Task: estimate the r²SCAN+rVV10 result for KCuScSe3 [P21/m].
Answer: Im ε_inter at ħω = 0.5 eV 16, Im ε_inter at ħω = 0.75 eV 6.5, Im ε_inter at ħω = 1 eV 3.3, Im ε_inter at ħω = 1.25 eV 2.4, Im ε_inter at ħω = 1.5 eV 2.7 and Im ε_inter at ħω = 2 eV 1.9

Task: estimate the r2SCAN result for CaAu10Sn [Pmmm].
Answer: DOS(EF) (with SOC) 0.40 per eV per atom

Task: estimate the r2SCAN result for RuOF [P42/m].
Answer: rms atomic displacement of ruthenium per Cartesian direction at 298 K 0.058 Å, rms atomic displacement of oxygen per Cartesian direction at 298 K 0.074 Å and rms atomic displacement of fluorine per Cartesian direction at 298 K 0.093 Å

Task: estimate the a hydrogen-like model (on r²SCAN+rVV10's band mass) result for the silver interstitial in MgHg2CdS4 [I-42m] (remark: a hydrogen-like estimate).
Answer: donor ionisation energy (EC − ED) 0.01 eV and deepest defect level measured from the nearest band edge 0.01 eV

Task: estimate the r2SCAN result for a neutral In vacancy (next to 6 In, 1 Ni and 7 Rh) in Rh5NiIn6 [P2/m] (24-atom cell, from the pure elements).
Answer: E_f 2.0 eV

Task: estimate the HSE06 result for SrMoSbO6 [P-31c].
Answer: largest unsigned sphere-projected magnetic moment among molybdenum sites 0.54 Bohr magnetons

Q: What does r²SCAN+rVV10 and r²SCAN give for BaYS2F [P4/mmm]?
A: The frequency ω of the strongest infrared-active mode is 328 cm-1, the intensity of the strongest IR band is 788 km/mol, the ΣI_IR is 2514 km/mol and the maximum polar LO phonon wavenumber is 518 cm-1.

Task: estimate the r2SCAN result for InSn [I41md].
Answer: crystal density 7.05 g cm⁻³, E_compound − E_competing phases 105 meV/atom, cohesive energy per atom 2.72 eV per atom and electronic density of states at the Fermi level N(EF) 0.42 per eV per atom

Task: estimate the r²SCAN+U result for Sr10Fe5WMo4O30 [P-1].
Answer: site magnetic moment (max.) 3.93 Bohr magnetons and μ_0M_s 0.38 T

Task: estimate the r²SCAN+rVV10 with HSE06 band edges result for Li3TaO4(001) [C2/c] contacted by FePt(001) [P4/mmm] (remark: this method failed a lab check: a barrier's change between two metals on one substrate).
Answer: n-type barrier height 1.77 eV and p-type barrier height 4.38 eV

Task: estimate the r2SCAN result for LiEu2Al(CN2)4 [C2/c].
Answer: E_hull 7 meV/atom, cohesive energy per atom 5.68 eV per atom and crystal density 3.73 g cm⁻³

Task: estimate the r2SCAN result for Zr6CoPt2 [Amm2].
Answer: abs. cross section per particle volume (small sphere in water, 400–700 nm) 14 μm²/μm³ and abs. cross section per particle volume (small sphere in water, 700–1350 nm) 4.5 μm²/μm³

Q: What does r²SCAN+U give for Ac4Ni3FeO12 [P-1]?
A: The Fe–O nearest-neighbor distance is 1.94 Å, the Ni–O nearest-neighbor distance is 1.95 Å and the Ac–O nearest-neighbor distance is 2.68 Å.

Task: estimate the r²SCAN with HSE06 band edges result for a vacancy on the lithium sublattice in lithium orthothioborate [Pnma] (8d site (0.17, 0.51, 0.6), growth conditions most favorable to the defect) (remark: further charges may be stable).
Answer: defect formation energy at the valence band maximum (q = 0) 0.85 eV and defect formation energy at the valence band maximum (q = -1) 2.25 eV

Task: estimate the r2SCAN result for a (110)-oriented MnP-type zirconium monotelluride surface (film 10.0 angstroms in thickness).
Answer: average nearest-neighbor distance 2.849 Å, distance between the top and bottom atomic planes of the slab 10.22 Å and min. internuclear distance 2.770 Å

Q: What does r²SCAN+rVV10 with HSE06 band edges give for the monolayer WSi2N4/Ag(111) interface (remark: this method failed a lab check: a barrier's change between two contacts, against spectra)?
A: The n-type barrier height is 0.591 eV and the p-type barrier height is 2.10 eV.

Task: estimate the HSE06 result for NaNiF4 [P21/c].
Answer: largest unsigned sphere-projected magnetic moment among nickel sites 0.90 Bohr magnetons

Task: estimate the r2SCAN result for a statistically disordered mixed crystal of IrSbS0.75Te0.25 [P213].
Answer: mean nearest-neighbor Ir–S bond distance 2.51 Å, mean nearest-neighbor Ir–Te bond distance 2.60 Å, mean nearest-neighbor Sb–S bond distance 2.54 Å and mean nearest-neighbor Sb–Te bond distance 2.73 Å

Q: What does r2SCAN give for NiRu2Ir3 [C2/m]?
A: The ⟨q_Bader⟩(Ni) is 0.20 e, the ⟨q_Bader⟩(Ru) is 0.22 e and the ⟨q_Bader⟩(Ir) is -0.21 e.

Q: What does r2SCAN give for CaPd2Sn [R-3m]?
A: The optical reflectivity R at 450 nm is 38 %, the optical reflectivity R at 550 nm is 46 %, the optical reflectivity R at 633 nm is 51 % and the optical reflectivity R at 650 nm is 53 %.

Q: What does r²SCAN0 give for Cd3ZnSSe3 [Pm]?
A: The calculated largest spacing between adjacent energy levels near the Fermi level is 2.535 eV and the calculated E_LUMO − E_HOMO is 2.535 eV.

Q: What does PBEsol give for MgSi2 [R-3m]?
A: The elastic-constant Debye temperature TD is 500.4 K.

Q: What does r2SCAN give for Y2WO4(TeO3)2 [C2/c]?
A: The calculated energy band gap is 3.6 eV.

Q: What does HLE17 give for KRb3Cl4F4 [Amm2] (under +3.6% shear between [001] and [100])?
A: The calculated energy band gap is 3.6 eV.